First-principles data

With DFT-r2SCAN, we obtain for hexagonal EuZnGe (P63/mmc) a site-projected magnetic moment of Eu of 6.82 Bohr magnetons and a site-projected magnetic moment of Ge of -0.06 Bohr magnetons. Calculations on Li5CrCl8 (Cmmm) with r2SCAN+U yield a site-projected magnetic moment of Cr of 2.75 Bohr magnetons. With DFT-r2SCAN, we obtain for monoclinic Ca3MgNp2N6 (C2/m) a site-projected magnetic moment of Np of 1.76 Bohr magnetons. With DFT-r2SCAN, we obtain for monoclinic Li3Y2NpSe6 (C2/m) a site-projected magnetic moment of Np of 3.70 Bohr magnetons. Calculations on NbNiRuZn (F-43m) with DFT-r2SCAN yield a site-projected magnetic moment of Nb of 0.10 Bohr magnetons, a site-projected magnetic moment of Ni of 0.45 Bohr magnetons and a site-projected magnetic moment of Ru of 0.15 Bohr magnetons. With r2SCAN+rVV10, we obtain for K3LiPu2S6 (C2/m) a site-projected magnetic moment of Pu of 4.03 Bohr magnetons. With r2SCAN+rVV10, we obtain for LaScAs (P4/nmm) a site-projected magnetic moment of La of 0.23 Bohr magnetons and a site-projected magnetic moment of Sc of 0.22 Bohr magnetons. With DFT-r2SCAN, we obtain for monoclinic Li2Tl3NpS6 (C2/m) a site-projected magnetic moment of Np of 0.12 Bohr magnetons. With DFT-r2SCAN, we obtain for monoclinic Co3Ni (P21/m) a site-projected magnetic moment of Ni of 0.76 Bohr magnetons. With r2SCAN+rVV10, we obtain for trigonal RbPuSnI6 (P312) a site-projected magnetic moment of Pu of 4.93 Bohr magnetons. Calculations on monoclinic In2NpBr6 (P21/c) with r2SCAN+U yield a site-projected magnetic moment of Np of 3.00 Bohr magnetons. Calculations on Na3Bi2VSe6 (C2/m) with r2SCAN+rVV10 yield a site-projected magnetic moment of V of 1.93 Bohr magnetons. Calculations on ScZrCu2 (Cmcm) with DFT-r2SCAN yield a site-projected magnetic moment of Zr of 0.23 Bohr magnetons. With DFT-r2SCAN, we obtain for monoclinic Ni6Ir2Si (C2/m) a site-projected magnetic moment of Ir of 0.30 Bohr magnetons. Calculations on orthorhombic Na2PuF6 (Immm) with DFT-r2SCAN yield a site-projected magnetic moment of Pu of 3.53 Bohr magnetons. With DFT-r2SCAN, we obtain for La5Pd2O12 (C2/m) a site-projected magnetic moment of Pd of 0.13 Bohr magnetons. Calculations on rhombohedral Na3CoGa3O8 (R-3m) with r2SCAN+U yield a site-projected magnetic moment of Co of 1.08 Bohr magnetons. Calculations on monoclinic Li5PuO6 (C2/m) with DFT-r2SCAN yield a site-projected magnetic moment of Pu of 1.14 Bohr magnetons. With r2SCAN+U, we obtain for rhombohedral RbNa2CeF6 (R3) a site-projected magnetic moment of Ce of 0.94 Bohr magnetons. With r2SCAN+U, we obtain for orthorhombic La3UO7 (Cmcm) a site-projected magnetic moment of U of 0.88 Bohr magnetons. With r2SCAN+U, we obtain for monoclinic TlCuGaF6 (C2) a site-projected magnetic moment of Cu of 0.81 Bohr magnetons. With r2SCAN+rVV10, we obtain for hexagonal Y3Zr3RuBi2 (P-62m) a site-projected magnetic moment of Y of 0.14 Bohr magnetons, a site-projected magnetic moment of Zr of 0.27 Bohr magnetons and a site-projected magnetic moment of Ru of 0.29 Bohr magnetons. With DFT-r2SCAN, we obtain for tetragonal CrFe2Rh9 (P4/mmm) a site-projected magnetic moment of Cr of -2.59 Bohr magnetons and a site-projected magnetic moment of Fe of 3.36 Bohr magnetons. Calculations on rhombohedral BaNbF6 (R-3m) with DFT-r2SCAN yield a site-projected magnetic moment of Nb of 0.48 Bohr magnetons.